Simulation summary

At the r²SCAN level, ZrHfSbAs (space group P3̄m1) shows a number of 5p electrons per antimony atom in filled states of 3.7, an E_F-referenced center of mass of the occupied Sb 5p partial DOS of -3.18 eV, a number of 4s electrons per arsenic atom in filled states of 1.5, an E_F-referenced center of mass of the occupied As 4s partial DOS of -12.18 eV, a number of 4p electrons per arsenic atom in filled states of 3.7 and an E_F-referenced center of mass of the occupied As 4p partial DOS of -4.26 eV. According to r2SCAN+rVV10, CuCaRb₂Cl₅ (space group Cmc2₁) has a number of 4p electrons per rubidium atom in filled states of 6.0, a DOS-weighted average of E − E_VBM over occupied Rb 4p states of -10.77 eV, a number of 3d electrons per copper atom in filled states of 9.9, a DOS-weighted average of E − E_VBM over occupied Cu 3d states of -0.71 eV, a number of 3p electrons per chlorine atom in filled states of 5.7 and a DOS-weighted average of E − E_VBM over occupied Cl 3p states of -3.82 eV. At the r2SCAN+rVV10 level, Na₂CsPSe₄ (space group I4̄2m) shows a number of 5p electrons per cesium atom in filled states of 6.0, a DOS-weighted average of E − E_VBM over occupied Cs 5p states of -7.50 eV, a number of 3p electrons per phosphorus atom in filled states of 2.9, a number of 4p electrons per selenium atom in filled states of 4.8 and a DOS-weighted average of E − E_VBM over occupied Se 4p states of -1.54 eV. According to r²SCAN, Mn₆ScSi₆ (space group P6/mmm) has a number of 3d electrons per scandium atom in filled states of 2.0, an E_F-referenced center of mass of the occupied Sc 3d partial DOS of -2.34 eV, a number of 3d electrons per manganese atom in filled states of 5.9, an E_F-referenced center of mass of the occupied Mn 3d partial DOS of -2.04 eV, a number of 3p electrons per silicon atom in filled states of 3.0 and an E_F-referenced center of mass of the occupied Si 3p partial DOS of -3.70 eV. According to r²SCAN, NpPbNa₂O₆ (space group P2₁/c) has a number of 6s electrons per lead atom in filled states of 1.0, a DOS-weighted average of E − E_VBM over occupied Pb 6s states of -7.30 eV, a number of 6p electrons per lead atom in filled states of 0.9, a DOS-weighted average of E − E_VBM over occupied Pb 6p states of -3.95 eV, a number of 6d electrons per neptunium atom in filled states of 1.7 and a DOS-weighted average of E − E_VBM over occupied Np 6d states of -3.43 eV. At the r²SCAN level, Pt₂MgCa₈ (space group C2/m) shows a number of 5d electrons per platinum atom in filled states of 9.5 and an E_F-referenced center of mass of the occupied Pt 5d partial DOS of -3.13 eV. At the r²SCAN level, AuAgSr₂ (space group Pmc2₁) shows a number of 4d electrons per silver atom in filled states of 9.9, an E_F-referenced center of mass of the occupied Ag 4d partial DOS of -5.09 eV, a number of 5d electrons per gold atom in filled states of 9.9 and an E_F-referenced center of mass of the occupied Au 5d partial DOS of -4.61 eV. According to r²SCAN, PtY₃ (space group Pnma) has a number of 4d electrons per yttrium atom in filled states of 2.0, an E_F-referenced center of mass of the occupied Y 4d partial DOS of -1.55 eV, a number of 5d electrons per platinum atom in filled states of 8.9 and an E_F-referenced center of mass of the occupied Pt 5d partial DOS of -3.77 eV. According to r²SCAN, La3Cu3Ag (space group C2/m) has a number of 4d electrons per silver atom in filled states of 9.7 and an E_F-referenced center of mass of the occupied Ag 4d partial DOS of -5.55 eV. According to r2SCAN+rVV10, BiCuHf (space group Pmma) has a number of 6p electrons per bismuth atom in filled states of 3.4 and an E_F-referenced center of mass of the occupied Bi 6p partial DOS of -2.66 eV. At the r2SCAN+rVV10 level, CeCa₂Tl₃Se₆ (space group C2/m) shows a number of 6s electrons per thallium atom in filled states of 1.8, an E_F-referenced center of mass of the occupied Tl 6s partial DOS of -4.07 eV, a number of 6p electrons per thallium atom in filled states of 1.0, a number of 5d electrons per cerium atom in filled states of 2.2, a number of 4f electrons per cerium atom in filled states of 1.0 and an E_F-referenced center of mass of the occupied Ce 4f partial DOS of -0.78 eV. At the r²SCAN level, TiLu₂O₅ (space group Cmcm) shows a number of 5d electrons per lutetium atom in filled states of 1.2, a DOS-weighted average of E − E_VBM over occupied Lu 5d states of -2.83 eV, a number of 4f electrons per lutetium atom in filled states of 14, a DOS-weighted average of E − E_VBM over occupied Lu 4f states of -1.59 eV, a number of 3d electrons per titanium atom in filled states of 1.9 and a DOS-weighted average of E − E_VBM over occupied Ti 3d states of -3.14 eV.